Calculated properties

r²SCAN+rVV10 run on trigonal RbMgAcBr₆ (P3̄1c) finished: field gradient Vzz (Rb) = -0.076 ×10²¹ V/m², field gradient's asymmetry (Rb) = 0.00, quadrupole coupling size (Rb) = 0.245 MHz, highest NQR line (Rb) = 0.123 MHz, field gradient Vzz (Mg) = -0.151 ×10²¹ V/m², field gradient's asymmetry (Mg) = 0.00
PBEsol run on orthorhombic La₅AuSn₂(0 1 0) surface (Pbam), thickness t = 12.8 Å finished: work function = 2.53 eV
r²SCAN+rVV10 run on scandium(III) sulfide (001) (Fddd)/cesium oxide (0001) (R3̄m) finished: work of separation = 0.40 J/m², shortest distance across = 3.49 Å, interface dipole = 2.54 eV
r²SCAN+rVV10 run on triclinic C₄H₁₄Br₄N₂Pb (P1̄) finished: bulk over shear modulus = 2.57, longitudinal sound speed = 3.05 km/s, transverse sound speed = 1.54 km/s, mean sound speed = 1.73 km/s, Debye temperature = 219 K, minimum lattice thermal conductivity = 0.62 W/(m K)
r²SCAN run on LaCuHf2N4 (Cmcm) finished: vibrational free energy (50 K) = 57 meV/atom, vibrational free energy (100 K) = 55 meV/atom, vibrational free energy (200 K) = 43 meV/atom, vibrational free energy (298 K) = 23 meV/atom, vibrational free energy (600 K) = -76 meV/atom, vibrational free energy (1000 K) = -263 meV/atom
r²SCAN run on MnSe2O5 (C2/c), (001) surface, 7.6 Å film finished: surface electron affinity = 2.92 eV
r²SCAN+U run on Cr2F5 (C2/c) finished: magnetisation with spins free to turn = 0.00 T, lead of the lowest order, collinear or not, over parallel spins = 9 meV per magnetic atom
r²SCAN run on monoclinic Ag₂Zn₇Al₂ (C2/m) finished: reflectance (450 nm) = 77 %, reflectance (550 nm) = 75 %, reflectance (633 nm) = 75 %, reflectance (650 nm) = 75 %